Rh7Ti (Fm-3m, No. 225) / GGA-PBEsol / cell volume V (32 atoms) 434.9 Å³ / volume per atom 13.59 Å³
Pt3Ti3Ge2Si (P3m1, No. 156) / PET-OMat-S (machine-learned potential) / cell volume V (Z = 1) 158.6 Å³
AuAg3Cs6I2 (C2, No. 5) / r²SCAN / cell volume V 1332 Å³ / number of formula units Z 2 / volume per atom 55.49 Å³
L12 Pt3In (Pm-3m) / BEEF-vdW / cell volume V (4 atoms) 67.73 Å³
AlNb4TiC2 (P-6m2, No. 187) / PET-OMAD-S (machine-learned potential) / cell volume V 116.1 Å³ / number of atoms in the cell 8
Ru2CoAl3 (P-3m1) / AM05 / cell volume V (6 atoms) 75.48 Å³ / volume per atom 12.58 Å³
Ta2Ru2LaSr3O12 (P-1, No. 2) / r²SCAN / cell volume V 507.2 Å³ / number of atoms in the cell 40 / volume per atom 12.68 Å³
double perovskite MnNiHo2O6 / r2SCAN+U / cell volume V 214.0 Å³ / number of formula units Z 2
Y2AsSb (P-6m2) / GGA-PBEsol / cell volume V 425.3 Å³ / number of atoms in the cell 16
NaO2F2 (C2/m) / HSE / cell volume V (10 atoms) 129.8 Å³
ordered HfPtGe0.5Sn0.5 (R3m, No. 160) / r2SCAN+D3(BJ)-ATM / cell volume V (hexagonal axes, 18 atoms) 362.7 Å³ / volume per atom 20.15 Å³
Pt2La8Se2Te3S (C2/m, No. 12) / r²SCAN / cell volume V 979.7 Å³ / number of formula units Z 2
GaFe3Er2 (R-3m, No. 166) / r²SCAN / cell volume V (hexagonal axes, Z = 3) 299.2 Å³
rock-salt CdS (Fm-3m, No. 225) / PET-MAD-S 1.6+D3(BJ) (machine-learned potential) / cell volume V (8 atoms) 158.7 Å³
ordered Cd0.5Mg0.5S (R3m, No. 160) / GGA-PBE / cell volume V (hexagonal axes) 294.4 Å³ / number of atoms in the cell 12
VTe3 (Cmcm, No. 63) / r2SCAN+D3(BJ) / cell volume V (16 atoms) 393.5 Å³
CdMgCa4P2As2 (Cm, No. 8) / GGA-PBEsol / cell volume V 478.9 Å³ / number of formula units Z 2
Er2FeCo2 (Cmce) / r²SCAN / cell volume V 346.4 Å³ / number of atoms in the cell 20 / volume per atom 17.32 Å³
La3YO6 (Cm) / GGA-PBEsol / cell volume V (Z = 2) 305.9 Å³ / volume per atom 15.30 Å³
InAlBSb3 (Imm2) / PET-MAD-S 1.6 (machine-learned potential) / cell volume V 323.4 Å³ / number of formula units Z 2
ordered Hg0.6Zn0.4Se0.4Te0.6 (Imm2, No. 44) / r²SCAN / cell volume V 601.1 Å³ / number of atoms in the cell 20
In3KAs2Te2 (P-4m2, No. 115) / PET-OMat-S (machine-learned potential) / cell volume V 294.0 Å³ / number of atoms in the cell 8 / volume per atom 36.75 Å³
Ta3Ir4Ag (P4/mmm) / MACE-MPA-0 (machine-learned potential) / cell volume V (Z = 1) 130.7 Å³ / volume per atom 16.33 Å³
ilmenite-type ZnGeO3 / HSE / cell volume V (hexagonal axes, Z = 6) 297.6 Å³ / volume per atom 9.920 Å³